First-principles data

crystal  symmetry  functional  remark  result
VFeSbO6  P4_2nm, No. 102  r²SCANh  -  volume of the unit cell 189.0 Å³; number of formula units Z 2; volume per atom 10.50 Å³
Sc4Sb3AsSe8Te4  R3m, No. 160  r²SCAN+D3(BJ)  -  volume of the unit cell (hexagonal axes) 1598 Å³; number of atoms in the cell 60; volume per atom 26.64 Å³
KBiSn2O6  P4/mmm  r²SCAN  -  volume of the unit cell (Z = 1) 133.2 Å³
InZn2LiO4  I4/mmm, No. 139  r²SCAN  -  volume of the unit cell 161.9 Å³; number of formula units Z 2; volume per atom 10.12 Å³
Sn2CaLi  F-43m, No. 216  GGA-PBEsol  -  volume of the unit cell (16 atoms) 405.7 Å³
ordered Mg0.25Zn0.75Se  Pm, No. 6  PBEsol+D3(BJ)  -  volume of the unit cell 185.6 Å³; number of atoms in the cell 8; volume per atom 23.19 Å³
SnCdCu2Se4  Aem2, No. 39  r²SCAN  -  volume of the unit cell (32 atoms) 793.6 Å³; volume per atom 24.80 Å³
Cd4Ni16LuY3  P-43m, No. 215  BEEF-vdW  -  volume of the unit cell (Z = 1) 353.1 Å³; volume per atom 14.71 Å³
Pd2TiIn  Fm-3m  PBE+D3  -  volume of the unit cell (16 atoms) 258.4 Å³
AlIn2Sb3  I-4m2, No. 119  PET-MAD-S 1.6+D3(BJ) (machine-learned potential)  -  volume of the unit cell 390.1 Å³; number of atoms in the cell 12; volume per atom 32.51 Å³
Ga2Cd2HgAs2Se2S  Imm2, No. 44  r²SCAN  -  volume of the unit cell (Z = 2) 511.8 Å³
Nb3Si5As  C2, No. 5  PET-OMat-S (machine-learned potential)  -  volume of the unit cell 271.9 Å³; number of formula units Z 2; volume per atom 15.10 Å³
Al3ZnAg4Ca2  P-4m2, No. 115  r²SCAN  -  volume of the unit cell 206.5 Å³; number of formula units Z 1
Ca3Nb2O8  C2/m  GGA-PBEsol  -  volume of the unit cell (Z = 2) 373.4 Å³
Co2WV3Ge3  Amm2, No. 38  GGA-PBEsol  -  volume of the unit cell 237.1 Å³; number of atoms in the cell 18
TaZn2Y2N5  C2, No. 5  r²SCAN+rVV10  -  volume of the unit cell 237.0 Å³; number of atoms in the cell 20
Zn2Mn3O8  R-3m  r²SCAN  -  volume of the unit cell (hexagonal axes) 403.6 Å³; number of atoms in the cell 39; volume per atom 10.35 Å³
BaGeS3  C2/m, No. 12  r²SCAN+rVV10  -  volume of the unit cell 516.2 Å³; number of formula units Z 4
K2S3  Cmc2_1, No. 36  SevenNet-0+D3(BJ) (machine-learned potential)  doubtful: it relaxed to a cell whose proportions differ from the given one's by over 8%  volume of the unit cell 518.3 Å³; number of formula units Z 4; volume per atom 25.91 Å³
RhScCa3O6  R-3c, No. 167  r²SCAN  -  volume of the unit cell (hexagonal axes, 66 atoms) 798.6 Å³
SnGeSe2  Cm  GGA-PBEsol  -  volume of the unit cell 190.9 Å³; number of formula units Z 2; volume per atom 23.86 Å³
vacancy-ordered double perovskite Cs2TeBr6  Fm-3m, No. 225  GGA-PBEsol  -  volume of the unit cell (Z = 4) 1285 Å³
YMg2As2  P-3m1, No. 164  AM05  -  volume of the unit cell (5 atoms) 109.4 Å³; volume per atom 21.88 Å³
P  P-1, No. 2  HSE06+D3  -  volume of the unit cell (24 atoms) 551.8 Å³; volume per atom 22.99 Å³